DFT results

CuInZrSe2S [Cmcm] was studied in r²SCAN + SOC (remark: The undoped crystal's own electrons and holes change the coefficient by 10 μV/K or more up to 10¹⁸ per cm³ at 600 K and up to 10¹⁹ at 900 K, and the second set's often at heavier doping and lower temperature too. Those values hang on the gap, and on giving electrons and holes the same relaxation time. r2SCAN usually makes a gap too narrow. HSE06 gives these bands a gap of 0.79 eV), where its Seebeck coefficient along a at zero doping and T = 300 K equals -450 uV/K, its Seebeck coefficient along a at zero doping and T = 600 K equals -368 uV/K, its Seebeck coefficient along a at zero doping and T = 900 K equals -268 uV/K, its Seebeck tensor component Sbb at room temperature without doping equals 690 uV/K, its Seebeck tensor component Sbb at 600 K without doping equals 399 uV/K and its Seebeck tensor component Sbb at 900 K without doping equals 289 uV/K.

Within r²SCAN+rVV10, C11H15N3OS [P-1] is found to have a conduction-band effective mass of 3.70 mₑ.

MoPt3 [Pm-3m] (+0.75% biaxial strain in the (001) plane) was studied in PBEsol+DMFT, where its largest local d moment surviving at long times in the paramagnet equals 0.797 μ_B, its largest instantaneous d-shell magnetic moment equals 1.974 μ_B and its effective mass enhancement equals 1.390.

Within r²SCAN+rVV10, ScB3S6 [P2/m] is found to have a cell volume per atom of 17.2 Å^3/atom.

Within PET-OMAD-S (machine-learned potential), zinc-blende GaAs [F-43m] (+4.5% shear strain between [001] and [110]) is found to have a lowest ω_opt(Γ) (< 0 if imaginary) of 249.4 cm-1.

Within r²SCAN+U, Y3VO6 [R-3] is found to have a depth of the opposite-spin VBM below the overall VBM of 2.19 eV and an opposite-spin conduction band edge above the CBM of 1.08 eV.

RbBa5Fe5WO16 [P63mc] was studied in r2SCAN meta-GGA, where its total magnetic moment per atom equals 0.00 Bohr magnetons per atom.

Within optB86b-vdW, MgAuZn [Imma] is found to have an average DOS within approximately ±0.2 eV of the Fermi level of 0.256 states/eV per atom.

Within r²SCAN+rVV10 with HSE06 band edges, nitrogen substituting for tellurium (N_Te) in AgIn3P2Te2 [P-4m2] (in the growth that favours it most) (remark: further charges may be stable) is found to have a midgap formation energy of 2.90 eV.

MgIr2Si2 [P4/nmm] was studied in r2SCAN meta-GGA, where its mean atoms-in-molecules (AIM) basin volume for Mg equals 6.2 Å3, its mean atoms-in-molecules (AIM) basin volume for Ir equals 26.1 Å3 and its mean atoms-in-molecules (AIM) basin volume for Si equals 10.1 Å3.

Within r²SCAN+U and HSE06, BaMn(SeO4)2 [R-3] is found to have a ν of the strongest IR band of 850 cm-1, an integrated intensity of the strongest infrared absorption band of 1982 km/mol, a sum of infrared (IR) band intensities of 5012 km/mol and an ωLO,max of 911 cm-1.

Within DFT (PBEsol), Hg2Zn4TeSSe4 [C2] (+3.6% shear strain between [100] and [010]) is found to have a ΔE vs. the undeformed cell of 3.134 meV per atom and a shear component of the stress tensor of 1.130 GPa.